DFT results

Within r2SCAN meta-GGA, Sr₂Pd₃In₅ in Cmc2₁, #36 is found to have a conventional cell volume (Z = 4) of 932.8 Å³. Within r2SCAN meta-GGA, Au₂PdInSn₄ in P2/m, #10 is found to have a conventional cell volume (8 atoms) of 189.6 Å³. niobium diarsenide in C2/m, #12 was studied in r2SCAN meta-GGA, where its conventional cell volume (Z = 4) equals 218.6 Å³ and its volume per atom equals 18.22 Å³. Si₂C₃ in C2/m, #12 was studied in r2SCAN meta-GGA, where its conventional cell volume equals 199.2 Å³ and its number of formula units Z equals 4. CdHg₄S₅ in I4̄, #82 was studied in HSE06 hybrid DFT, where its conventional cell volume equals 519.9 Å³ and its number of formula units Z equals 2. Li₄Pt₂AgAl in R3̄m, #166 was studied in MACE-MPA-0 (machine-learned potential), where its conventional cell volume (hexagonal axes, 24 atoms) equals 332.3 Å³. Within MACE-MPA-0+D3(BJ) (machine-learned potential), Hg₂Cd₄S₃Se₃ in P3m1, #156 is found to have a conventional cell volume (Z = 1) of 327.9 Å³. GeAsH₃Br₄ in P2₁, #4 was studied in r2SCAN+D4, where its conventional cell volume equals 470.7 Å³, its number of formula units Z equals 2 and its volume per atom equals 26.15 Å³. LiTi(CN₂)₂ in R3̄m, #166 was studied in r2SCAN meta-GGA, where its conventional cell volume (hexagonal axes, 24 atoms) equals 254.9 Å³. Within vdW-DF-cx, zirconium diselenide in P3̄m1, #164 is found to have a conventional cell volume of 73.76 Å³ and a number of atoms in the cell of 3. Within r2SCAN meta-GGA, Al₂B₂N₃As in R3m, #160 is found to have a conventional cell volume (hexagonal axes, 24 atoms) of 245.8 Å³ and a volume per atom of 10.24 Å³. Sc₂TiN₃ in C2/m, #12 was studied in r2SCAN meta-GGA, where its conventional cell volume equals 254.9 Å³ and its number of formula units Z equals 4. Within MACE-MPA-0 (machine-learned potential), NbCu₂Zn₃ in P4/mmm, #123 (remark: doubtful: it relaxed to a cell whose proportions differ from the given one's by over 8%) is found to have a conventional cell volume of 84.16 Å³ and a number of formula units Z of 1. La₂Ni₈P in Amm2, #38 was studied in r2SCAN meta-GGA, where its conventional cell volume equals 317.9 Å³, its number of atoms in the cell equals 22 and its volume per atom equals 14.45 Å³. HgIn2S4 in Fd-3m was studied in HSE06 hybrid DFT, where its conventional cell volume equals 1303 Å³, its number of formula units Z equals 8 and its volume per atom equals 23.27 Å³. SrGd₂Al₂O₇ in I4/mmm, #139 was studied in PBE+U, where its conventional cell volume equals 278.9 Å³ and its number of formula units Z equals 2. A15 Zr₃Au was studied in DFT (PBE), where its conventional cell volume equals 168.3 Å³ and its number of atoms in the cell equals 8. Hf₂GaC in Cmcm, #63 was studied in r2SCAN meta-GGA, where its conventional cell volume equals 251.2 Å³, its number of formula units Z equals 4 and its volume per atom equals 15.70 Å³. Within DFT (PBEsol), Ba₂Sr₂InGa₃Al₄ in I4mm, #107 is found to have a conventional cell volume of 634.9 Å³ and a number of formula units Z of 2. Within EAM (force field), CoPt₂Cu₂ in P3̄m1, #164 is found to have a conventional cell volume of 62.83 Å³ and a number of atoms in the cell of 5. Within DFT (PBEsol), MgPbHgSnTe₄ in P2/m, #10 is found to have a conventional cell volume of 235.3 Å³, a number of atoms in the cell of 8 and a volume per atom of 29.41 Å³. Within r2SCAN meta-GGA, Hf3Ti in P-6m2 is found to have a conventional cell volume (12 atoms) of 251.5 Å³ and a volume per atom of 20.96 Å³. Within MACE-MPA-0 (machine-learned potential), CuSn₄ in Ccce, #68 is found to have a conventional cell volume of 492.9 Å³, a number of formula units Z of 4 and a volume per atom of 24.65 Å³. BiSb₅Te₅Se in P3m1, #156 was studied in PBE+D3(BJ), where its conventional cell volume (Z = 1) equals 368.8 Å³. corundum-type titanium sesquioxide in R3̄c, #167 was studied in SevenNet-l3i5 (machine-learned potential), where its conventional cell volume (hexagonal axes) equals 316.5 Å³ and its number of atoms in the cell equals 30. Within HSE06 hybrid DFT, TlAuS₂ in P4bm, #100 is found to have a conventional cell volume (8 atoms) of 210.5 Å³. Cd₃HgS₃Se in P3m1, #156 was studied in BLYP, where its conventional cell volume (8 atoms) equals 231.8 Å³ and its volume per atom equals 28.97 Å³. LaPdBr in P-3m1 was studied in r2SCAN+rVV10, where its conventional cell volume (6 atoms) equals 175.4 Å³. Y3AgSiS7 in P63 was studied in HSE06 hybrid DFT, where its conventional cell volume (Z = 2) equals 491.0 Å³. xenon in P6₃/mmc, #194 was studied in HSE06+D3, where its conventional cell volume (2 atoms) equals 144.4 Å³ and its volume per atom equals 72.22 Å³. Within MACE-MPA-0 (machine-learned potential), CdCo₂O₃ in I4̄m2, #119 (remark: not the ground state) is found to have a conventional cell volume of 164.1 Å³ and a number of atoms in the cell of 12. SrCaSn in Pnma, #62 was studied in r2SCAN+rVV10, where its conventional cell volume (Z = 4) equals 414.1 Å³.